Simulation summary

Compound; Space group; System; expt.; Theory; Remark; Result
In2 N5 Ti4 V2; P-3m1, No. 164; -; -; r2SCAN; -; heat of formation -1.41 eV/atom
RhSbAs; P21/c; -; band gap = 0.4 eV (ceramic, 300 to 500 K, thermal gap, approximate, resistivity vs temperature); r2SCAN; -; calculated smallest direct gap including spin–orbit coupling (SOC) 0.48 eV
Cu2 S1 Se3 Si1 Zn1; Cm, No. 8; -; -; r2SCAN; -; "electron–LO-phonon coupling constant αe 0.248; electron-polaron binding energy Eb 7.9 meV; polaron-renormalized electron effective mass 0.16 m0; dimensionless Fröhlich hole–phonon coupling constant 0.522; E_bind of the hole polaron 17 meV; m_pol (holes) 0.67 m0"
B2 Ir2 Zn1; I4/mmm, No. 139; mobile holes (h⁺); -; r²SCAN+SOC; The undoped crystal's own electrons and holes change the coefficient by 10 μV/K or more up to 10²¹ per cm³ at 300 K, up to 10²¹ at 600 K and up to 10²¹ at 900 K, and the second set's often at heavier doping and lower temperature too. Those values hang on the overlap, and on giving electrons and holes the same relaxation time. r2SCAN can close a real gap. HSE06 gives these bands no gap; "(S²σ/τ)_max at T = 300 K 3.1 ×10¹⁰ W/(m K² s); (S²σ/τ)_max at T = 600 K 7.5 ×10¹⁰ W/(m K² s); (S²σ/τ)_max at T = 900 K 8.3 ×10¹⁰ W/(m K² s)"
Ag1 Cl4 Cu1 K2; Imma, No. 74; -; -; r²SCAN+rVV10; -; volume 25.8 Å³ per atom
Al11 Mg1 Ru1; C2/m, No. 12; -; -; r2SCAN; -; "mean Mg Bader volume 7.2 Å^3; mean Ru Bader volume 37.2 Å^3; mean Al Bader volume 15.4 Å^3"
Eu1 H3 Pd1; Pm-3m, No. 221; -; -; r²SCAN+U; -; site-averaged Eu spin moment (incl. induced contributions) 7.09 μ_B
ZrTcZn4; F-43m; -; -; r2SCAN; -; "ρ 8.56 g/cc; signed distance to the hull of all other phases (positive above) -56 meV/atom; atomization energy per atom 3.30 eV/atom; N(EF) 0.46 per eV per atom"